DFT results

| crystal | symmetry | case | functional | remark | result |
|---|---|---|---|---|---|
| tetragonal chromium(III) nitride | I4/m, No. 87 | - | r²SCAN | doubtful | unit-cell parameter c 3.105 Å |
| monoclinic GaAl3N2As2 | Pm, No. 6 | Sn replacing Al (site 1 of 3), 1 in 12 | r²SCAN | - | ΔE_sub 2.31 eV |